Calculated properties

CaScPt<sub>2</sub>Al (No. 119) | r2SCAN | DOS at E<sub>F</sub> with SOC 0.45 per eV per atom | cohesive energy including spin-orbit coupling 5.09 eV atom⁻¹
Ca<sub>3</sub>Au<sub>4</sub> (No. 148) | r2SCAN | DOS at E<sub>F</sub> with SOC 0.38 per eV per atom
ThNpS<sub>3</sub> (No. 62) | r2SCAN | DOS at E<sub>F</sub> with SOC 0.10 per eV per atom
Y<sub>3</sub>Al<sub>2</sub>Sn<sub>2</sub> (No. 71) | r2SCAN | DOS at E<sub>F</sub> with SOC 0.59 per eV per atom
V<sub>2</sub>Rh<sub>3</sub>Ir<sub>3</sub> (No. 47) | r2SCAN | DOS at E<sub>F</sub> with SOC 0.46 per eV per atom | cohesive energy including spin-orbit coupling 6.01 eV atom⁻¹
Ba3MnAmS6 (R-3c) | r2SCAN+rVV10 | DOS at E<sub>F</sub> with SOC 0.63 per eV per atom
HfIrPdZn (I-4m2) | r2SCAN | DOS at E<sub>F</sub> with SOC 0.27 per eV per atom
Ti<sub>2</sub>AsTe<sub>2</sub> (No. 166) | r2SCAN+rVV10 | DOS at E<sub>F</sub> with SOC 0.46 per eV per atom